Calculated properties

| compound | symmetry | case | theory | remark | result |
|---|---|---|---|---|---|
| InGaN2 | Pmc21 | electrons | PBEsol on HSE06 bands | - | conductivity mass at 300 K (a) 0.14 m_e; conductivity mass at 300 K (b) 0.15 m_e; conductivity mass at 300 K (c) 0.14 m_e |
| zircon O₄ScV | - | v_Sc, under the most favorable growth conditions for the defect | r2SCAN with HSE06 band edges | - | formation energy with Fermi level in mid gap 4.58 eV |
| rhombohedral B₂CaO₆Zr | R-3, no. 148 | mobile holes (h⁺) | r2SCAN+SOC | - | Seebeck coefficient at 600 K (doping 1e+18 per cm³) 792 μV/K; Seebeck coefficient at 600 K (doping 1e+19 per cm³) 594 μV/K; Seebeck coefficient at 600 K (doping 1e+20 per cm³) 396 μV/K; Seebeck coefficient at 600 K (doping 1e+21 per cm³) 204 μV/K |
| monoclinic Ca-Ir-Zn-Al compound Ca₂Ir₂ZnAl₃ | Cm, no. 8 | - | r2SCAN | metallic, and in good metals electrons carry most of the heat | bulk over shear modulus 1.70; longitudinal sound speed 4.06 km/s; transverse sound speed 2.33 km/s; mean sound speed 2.59 km/s; Debye temperature 284 K; minimum lattice thermal conductivity 0.66 W/(m K) |
| tetragonal MoSi₂(101) on monoclinic SrBi₂O₄(100) | - | - | r2SCAN+rVV10 | - | shortest distance across 1.70 Å; interface dipole 2.35 eV |
| rhombohedral indium gallium aluminum arsenide In₃Ga₃AlAs₇ | R3m, no. 160 | - | PET-MAD-S 1.6 (machine-learned potential) | - | lowest optical phonon at the zone centre (negative if imaginary) 28.49 cm⁻¹; mean lattice thermal conductivity at 300 K 15.70 W/(m K); lattice thermal conductivity across the c axis at 300 K 17.57 W/(m K); lattice thermal conductivity along the c axis at 300 K 11.97 W/(m K); mean lattice thermal conductivity at 300 K with a single isotope of each element 15.80 W/(m K) |
| TiSn2 | I4/mcm | - | r2SCAN | - | formation energy -0.18 eV/atom |
| hexagonal gadolinium palladium germanide GdPdGe | P-62m, no. 189 | - | MACE-MPA-0 (machine-learned potential) | without LO-TO splitting | highest zone-center phonon 168 cm-1 |
| tetragonal Be₃S₂Se | I-4m2, no. 119 | temperature: 300 | Boltzmann equation in PET-MAD, on a structure that the potential relaxed and DFT didn't | - | mean lattice thermal conductivity at 300 K by the Boltzmann equation in a learned potential 78.96 W/(m K); lattice thermal conductivity in its best direction at 300 K by the Boltzmann equation in a learned potential 90.83 W/(m K); lattice thermal conductivity in its worst direction at 300 K by the Boltzmann equation in a learned potential 55.21 W/(m K); ratio of the best direction's lattice thermal conductivity to the worst's at 300 K by the Boltzmann equation in a learned potential 1.65; mean lattice thermal conductivity with one isotope of each element at 300 K by the Boltzmann equation in a learned potential 100.46 W/(m K); mean width of the phonons, as a share of their frequency, at 300 K by the Boltzmann equation in a learned potential 0.26 % |
| Rb2EuCdBi2 | P-4m2 | - | r2SCAN+rVV10 | - | formation energy -0.67 eV/atom |
| monoclinic C₂H₅ClN₆PbS | P2₁/c, no. 14 | - | r2SCAN+rVV10 | - | shear modulus 9.1 GPa; Young's modulus 24.5 GPa; Poisson ratio 0.34; density 3.36 g/cm³; hydrostatic bulk modulus 25.2 GPa; universal anisotropy index 3.1 |
| alpha'-Sr2SiO4 | Pnma | Sr 3d5/2 core level | HSE06 | - | binding energy from the valence band top 129.72 eV |
| orthorhombic GeNdSi | Imma, no. 74 | - | r2SCAN | - | plasma frequency 5.09 eV; rms Fermi velocity 7.93 ×10⁵ m/s; resistivity times mean free path 15.8 ×10⁻¹⁶ Ω m²; lowest plasma frequency 4.01 eV; highest plasma frequency 6.18 eV; resistivity times mean free path along best axis 11.8 ×10⁻¹⁶ Ω m² |
| orthorhombic lithium iron chloride Li₂FeCl₄ | Imma, no. 74 | - | r2SCAN+U | - | volume 20.0 Å³/atom |
| tetragonal Nb-V-Ga compound Nb₂VGa₂ | P4/mbm, no. 127 | - | r2SCAN | - | volume 16.0 Å³/atom |
| trigonal Ga₅HKN₅ | P3m1, no. 156 | (0001) surface plane | r2SCAN | may be polar | surface energy 0.64 J/m2 |
| orthorhombic Ba₅Sb₄(100) with a cubic NaCl(100) overlayer | - | - | r2SCAN+rVV10 with HSE06 band edges | - | valence offset (film less substrate) -4.51 eV; conduction offset (film less substrate) 1.46 eV |
| hexagonal iridium niobium sulfide IrNb₃S₆ | P6₃22, no. 182 | - | r2SCAN | - | interband ε2 (0.5 eV) 17; interband ε2 (0.75 eV) 9.7; interband ε2 (1 eV) 12; interband ε2 (1.25 eV) 16; interband ε2 (1.5 eV) 14; interband ε2 (2 eV) 14 |
| rhombohedral ordered PbHgS₁.₅Se₀.₅ | R-3m, no. 166 | - | PBEsol | - | lowest optical phonon at the zone centre (negative if imaginary) -57.27 cm⁻¹ |
| trigonal sodium calcium plutonium chloride NaCaPuCl₆ | P-31c, no. 163 | - | r2SCAN+U | - | other spins edge below the valence band top 1.69 eV; other spins edge above the conduction band bottom 1.67 eV |
| CrB-type YSi | Cmcm | +2.25% shear strain between [001] and [010] | rMGGAC | - | density of states within about 0.2 eV of the Fermi level 0.445 states/eV per atom; mean Fermi velocity 4.959 10⁵ m/s |
| monoclinic FeSbSe | P2₁/c, no. 14 | mobile electrons | r2SCAN+SOC | The undoped crystal's own electrons and holes change the coefficient by 10 μV/K or more up to 10¹⁹ per cm³ at 600 K and up to 10²⁰ at 900 K, and the second set's often at heavier doping and lower temperature too. Those values hang on the gap, and on giving electrons and holes the same relaxation time. r2SCAN usually makes a gap too narrow | Seebeck coefficient at 900 K (doping 1e+18 per cm³) -169 μV/K; Seebeck coefficient at 900 K (doping 1e+19 per cm³) -247 μV/K; Seebeck coefficient at 900 K (doping 1e+20 per cm³) -417 μV/K; Seebeck coefficient at 900 K (doping 1e+21 per cm³) -254 μV/K |
| glassy Nb₂O₅-doped HfO₂ (3.1 mol% Nb₂O₅) | - | - | r2SCAN+rVV10 | a learned potential made the glass | mean Born charge (Hf) 5.08 e; mean Born charge (Nb) 5.62 e; mean Born charge (O) -2.52 e |
| tetragonal Gd₄O₇Se₃Si₂ | I4₁/amd, no. 141 | - | r2SCAN | - | electron density of states mass 14 m_e; effective density of conduction states at 300 K 1.3e+21 per cm³; distance to the next conduction band of its spin 0.00 eV; distance to the conduction bottom of the other spin 0.30 eV; hole mass 1.0 m_e; hole density of states mass 0.62 m_e |
| SrNi2Sb2 | I4/mmm | - | r2SCAN | - | magnetic moment 0.00 μB/atom |
| tetragonal uranium nickel phosphide UNi₄P₂ | P4₂/mnm, no. 136 | - | r2SCAN | - | largest spin moment within a sphere 1.80 μB; mean spin splitting in the top 1 eV of filled states 0.033 eV; mean spin splitting in the bottom 1 eV of empty states 0.040 eV; largest spin polarisation of a current 23 %; best other order less best altermagnet 12 meV per magnetic atom |
| tetragonal Ba₂NSbSr | P4/mmm, no. 123 | - | HISS+SOC | - | electron effective mass 0.19 m_e |
| orthorhombic calcium gallium sulfide CaGa₂S₄ | Fddd, no. 70 | V_S, Wyckoff position 32h (0.0, 0.25, 0.67) | DD-RSH-CAM | further charges may be stable | transition level above valence band (+2/0) 2.19 eV; transition level below conduction band (+2/0) 2.51 eV; transition level above valence band (0/-1) 3.62 eV; transition level below conduction band (0/-1) 1.07 eV; transition level above valence band (-1/-2) 3.78 eV; transition level below conduction band (-1/-2) 0.91 eV |
| triclinic NaO₁₂P₂TlV₂ | P-1, no. 2 | - | HSE06 | - | formation energy -2.10 eV/atom |
| monoclinic C₅H₁₁GdO₈ | P2₁/m, no. 11 | - | r2SCAN+rVV10 shifted to the HSE06 gap | - | onset of direct absorption at 1 per μm 6.95 eV; calculated onset above band gap 0.13 eV; onset of direct absorption at 10 per μm 7.63 eV; direct absorption at 589 nm 0.00 per μm; efficiency of an ideal solar cell 0.5 μm thick by direct absorption 0.0 % |
| cubic hafnium platinum silicide HfPtSi | F-43m, no. 216 | - | rSCAN | - | electron effective mass 1.05 m_e |
| monoclinic KCrC₄H₄O₁₀ | C2/m, no. 12 | neutral Fᵢ, 40-atom host supercell | SCAN0 | - | calculated widest gap near the Fermi level 2.950 eV; calculated gap between filled and empty levels 2.950 eV; net spin moment of the cell 5 μB; largest spin moment on one atom 2.892 μB |